Computed values

At the WC level, LaAl₂Si₂ in P3̄m1 (at the lattice parameters of MgAl₂Si₂) shows a DOS within ~0.2 eV of EF of 0.353 states/eV per atom.
According to GGA-PBEsol, Au4Zn2Al in I4/mmm (+2.4% biaxial strain in the (001) plane, other dimensions held) has a DOS within ~0.2 eV of EF of 0.300 states/eV per atom and a mean biaxial stress (tension positive) of 5.706 GPa.
According to GGA-PBEsol, Ta3Cu2 in I4/mmm has a DOS within ~0.2 eV of EF of 0.568 states/eV per atom, an isotropic shear modulus μ (Hill approximation) of 72.26 GPa, an isotropic Young's modulus in the Voigt–Reuss–Hill (VRH) scheme of 193.2 GPa, an elastic modulus C11 of 256.8 GPa, an elastic modulus C12 of 183.1 GPa and an elastic modulus C13 of 149.2 GPa.
According to r²SCAN, NiAl in R-3m has a DOS within ~0.2 eV of EF of 0.382 states/eV per atom, an average electron speed at the Fermi level of 6.591 10⁵ m/s and an energy relative to the CsCl-type phase of 276.2 meV atom⁻¹.
According to SCAN, MgNiPtZn in F4̄3m (at the lattice parameters of MgIrPtZn) (remark: doubtful: the cells may be in different spin or electronic states, so their differences needn't come from the stated change) has a DOS within ~0.2 eV of EF of 0.290 states/eV per atom and an average electron speed at the Fermi level of 7.414 10⁵ m/s.
According to GGA-PBEsol, a 2D slab of TaMoS₂Se₂ has a DOS within ~0.2 eV of EF of 0.560 states/eV per atom.
At the GW (G0W0 from PBEsol) level, LaAl in Pm3̄m (at the lattice parameters of YAl) shows a DOS within ~0.2 eV of EF of 0.366 states/eV per atom and an average electron speed at the Fermi level of 4.654 10⁵ m/s.
According to WC, Cd₆Si₂NF in Fm3̄m (at the lattice parameters of Ca₆Si₂NF) has a DOS within ~0.2 eV of EF of 0.432 states/eV per atom.
At the LDA level, BaIr2Tl5 in Immm shows a DOS within ~0.2 eV of EF of 0.499 states/eV per atom.
At the HSE level, Hf₂TlC MAX phase shows a DOS within ~0.2 eV of EF of 0.168 states/eV per atom.
According to HSE, a (100)-oriented CaHf₂Ir₂ surface in I4/mmm (6.6 Å thin film) has a DOS within ~0.2 eV of EF of 0.641 states/eV per atom.
According to r²SCAN, a (001)-oriented TiAgIn surface in C2/m (9.6 Å thin film) (remark: doubtful: a label or description may not fit the structure that was computed) has a DOS within ~0.2 eV of EF of 0.589 states/eV per atom, a spin polarization near the Fermi level of 14.13 % and a maximum local spin moment of 1.351 μ_B.
At the GGA-PBEsol level, Nb₃GaN in Cmcm shows a DOS within ~0.2 eV of EF of 0.497 states/eV per atom.
According to v2-sregTM, the (010) surface of ScPdAu4 in C2/m (8.6 Å film) has a DOS within ~0.2 eV of EF of 0.516 states/eV per atom.
According to r²SCAN, a (100)-oriented slab of Mn₂Hg₅ (approximately 10 Å thick, with Au on the outermost Hg sites) has a DOS within ~0.2 eV of EF of 0.462 states/eV per atom, a spin polarization near the Fermi level of -11.58 % and a maximum local spin moment of 4.130 μ_B.
At the rSCAN level, WMoAl2 in Pm shows a DOS within ~0.2 eV of EF of 0.475 states/eV per atom.